Calculated properties

compound	space group	case	functional	first-shell C bond distance (max.) [Å]	volumetric strain [%]
monoclinic C12H4Br4O2	#14	at a pressure of 2 GPa	r²SCAN+D3(BJ)	1.464	-9.722